{"compound": "Ba2MgTe2F2", "space_group": "P-4m2", "method": "PBE0", "lowest Γ-point phonon frequency excluding acoustic modes (imaginary reported as negative) [cm^-1]": 60.69}
{"compound": "La4Ga2N", "space_group": "I4/mmm", "method": "HSE06", "lowest Γ-point phonon frequency excluding acoustic modes (imaginary reported as negative) [cm^-1]": -117.6}
{"compound": "NaTlSe2S", "space_group": "Cm", "method": "PET-OMAD-S (machine-learned potential)", "remark": "doubtful: it relaxed to a cell whose proportions differ from the given one's by over 8%", "lowest Γ-point phonon frequency excluding acoustic modes (imaginary reported as negative) [cm^-1]": 45.60}
{"compound": "InSiTe3", "space_group": "P-31m", "method": "vdW-DF-cx", "lowest Γ-point phonon frequency excluding acoustic modes (imaginary reported as negative) [cm^-1]": 15.44}
{"compound": "half-Heusler ScPtSb", "space_group": "F-43m", "system": "biaxial ε∥ = -3%, (110) plane", "method": "r2SCAN", "lowest Γ-point phonon frequency excluding acoustic modes (imaginary reported as negative) [cm^-1]": 153.8, "orientation-averaged phonon thermal conductivity at 300 K [W/m-K]": 14.54, "isotropic average of the lattice thermal conductivity tensor at 300 K in the absence of isotopic disorder [W/m-K]": 14.65}
{"compound": "CuAl2-type Ta2Ni", "space_group": "I4/mcm", "method": "r2SCAN", "lowest Γ-point phonon frequency excluding acoustic modes (imaginary reported as negative) [cm^-1]": 80.56}
{"compound": "In3GaAsP3", "space_group": "R3m", "method": "r2SCAN", "lowest Γ-point phonon frequency excluding acoustic modes (imaginary reported as negative) [cm^-1]": 40.94, "orientation-averaged phonon thermal conductivity at 300 K [W/m-K]": 21.22, "300 K lattice thermal conductivity (LTC) transverse to the c axis [W/m-K]": 23.07, "isotropic average of the lattice thermal conductivity tensor at 300 K in the absence of isotopic disorder [W/m-K]": 21.35}
{"compound": "BaSr2La", "space_group": "P4/mmm", "method": "PBEsol", "lowest Γ-point phonon frequency excluding acoustic modes (imaginary reported as negative) [cm^-1]": 32.38}
{"compound": "AgSn4", "space_group": "Ccce", "method": "PBEsol", "lowest Γ-point phonon frequency excluding acoustic modes (imaginary reported as negative) [cm^-1]": 19.46}
{"compound": "MgCuO2", "space_group": "Cmme", "system": "+1.5% uniaxial strain along [010]", "method": "PBEsol", "lowest Γ-point phonon frequency excluding acoustic modes (imaginary reported as negative) [cm^-1]": 122.2}
{"compound": "CaAgCu", "space_group": "P4/nmm", "method": "PBEsol", "lowest Γ-point phonon frequency excluding acoustic modes (imaginary reported as negative) [cm^-1]": 96.02, "ab-plane electron-phonon resistivity at 300 K [μΩ·cm]": 6.667, "ρc (phonon-limited, 300 K) [μΩ·cm]": 16.13, "electron-phonon mass enhancement parameter λ": 0.147, "electronic MFP λe (T = 300 K) [nm]": 21.86}
{"compound": "Rh2IrSb", "space_group": "I4/mmm", "system": "on the lattice of Rh2CoSb", "method": "r2SCAN", "lowest Γ-point phonon frequency excluding acoustic modes (imaginary reported as negative) [cm^-1]": 131.3}
{"compound": "PbGaAlS4", "space_group": "P4/nbm", "method": "HSE06", "lowest Γ-point phonon frequency excluding acoustic modes (imaginary reported as negative) [cm^-1]": 19.23}
{"compound": "SnGe2STe2", "space_group": "P3m1", "system": "4 GPa", "method": "PBEsol", "lowest Γ-point phonon frequency excluding acoustic modes (imaginary reported as negative) [cm^-1]": 69.77}
{"compound": "Cd2Zn2S3Se", "space_group": "Pm", "system": "fixed Mg2Zn2S3Se cell", "method": "r2SCAN", "lowest Γ-point phonon frequency excluding acoustic modes (imaginary reported as negative) [cm^-1]": 38.46, "one-third of the trace of the high-frequency dielectric tensor": 5.643, "zero-frequency electronic refractive index (directional average)": 2.376}
{"compound": "CSi3", "space_group": "R-3m", "method": "PBEsol", "lowest Γ-point phonon frequency excluding acoustic modes (imaginary reported as negative) [cm^-1]": 87.31}
{"compound": "NaIn3P2Te2", "space_group": "P-4m2", "method": "HSE06", "lowest Γ-point phonon frequency excluding acoustic modes (imaginary reported as negative) [cm^-1]": 27.89}
{"compound": "Bi2S2Te", "space_group": "C2/m", "system": "-0.75% uniaxial deformation along [100]", "method": "r2SCAN+D3(BJ)", "lowest Γ-point phonon frequency excluding acoustic modes (imaginary reported as negative) [cm^-1]": 44.35}
{"compound": "BaRhIrSn2", "space_group": "I-4m2", "method": "SG4", "lowest Γ-point phonon frequency excluding acoustic modes (imaginary reported as negative) [cm^-1]": 82.15}
{"compound": "Sr5Bi2OS", "space_group": "P4/mmm", "method": "SevenNet-0 (machine-learned potential)", "lowest Γ-point phonon frequency excluding acoustic modes (imaginary reported as negative) [cm^-1]": -111.0}
{"compound": "La2PtCu", "space_group": "Amm2", "system": "(100) plane strained biaxially by -3.6%, remaining dimensions unchanged", "method": "PBEsol", "lowest Γ-point phonon frequency excluding acoustic modes (imaginary reported as negative) [cm^-1]": 65.90}
{"compound": "In2BP3", "space_group": "I-4m2", "method": "PET-OMat-S (machine-learned potential)", "lowest Γ-point phonon frequency excluding acoustic modes (imaginary reported as negative) [cm^-1]": 57.15}
{"compound": "TiNbCSi", "space_group": "Pmm2", "method": "PET-MAD-S 1.6 (machine-learned potential)", "lowest Γ-point phonon frequency excluding acoustic modes (imaginary reported as negative) [cm^-1]": 100.5}
{"compound": "ZrLiAg", "space_group": "P4/nmm", "method": "PBEsol", "lowest Γ-point phonon frequency excluding acoustic modes (imaginary reported as negative) [cm^-1]": 55.00}
{"compound": "GaSeCl", "space_group": "P21/m", "method": "r2SCAN+D3(BJ)", "lowest Γ-point phonon frequency excluding acoustic modes (imaginary reported as negative) [cm^-1]": 59.49}
{"compound": "Sc4Au3Tl", "space_group": "R-3m", "system": "3 GPa", "method": "HSE06", "lowest Γ-point phonon frequency excluding acoustic modes (imaginary reported as negative) [cm^-1]": 23.78}
{"compound": "AcSBr", "space_group": "P4/nmm", "system": "-2.4% uniaxial deformation along [001]", "method": "PBEsol", "lowest Γ-point phonon frequency excluding acoustic modes (imaginary reported as negative) [cm^-1]": 64.15, "one-third of the trace of the high-frequency dielectric tensor": 5.086, "zero-frequency electronic refractive index (directional average)": 2.255, "optical birefringence (extraordinary minus ordinary)": -0.107}
{"compound": "NaCu4P3", "space_group": "R-3m", "method": "HSE06", "lowest Γ-point phonon frequency excluding acoustic modes (imaginary reported as negative) [cm^-1]": 59.40}
{"compound": "gamma-GaSe", "space_group": "R3m", "system": "+1% uniaxial strain along [1-100]", "method": "rVV10", "lowest Γ-point phonon frequency excluding acoustic modes (imaginary reported as negative) [cm^-1]": 54.39}
{"compound": "Nb2Ti2GeSi", "space_group": "P4mm", "method": "HSE06", "lowest Γ-point phonon frequency excluding acoustic modes (imaginary reported as negative) [cm^-1]": 93.71}
{"compound": "Pb3SnSe3Te", "space_group": "R3m", "system": "biaxial ε∥ = -2%, (0001) plane", "method": "r2SCAN", "lowest Γ-point phonon frequency excluding acoustic modes (imaginary reported as negative) [cm^-1]": 33.50}
{"compound": "Sn2S3Se", "space_group": "Ima2", "system": "-1% biaxial strain in the (001) plane", "method": "r2SCAN", "lowest Γ-point phonon frequency excluding acoustic modes (imaginary reported as negative) [cm^-1]": 59.65, "orientation-averaged phonon thermal conductivity at 300 K [W/m-K]": 5.537, "isotropic average of the lattice thermal conductivity tensor at 300 K in the absence of isotopic disorder [W/m-K]": 5.620}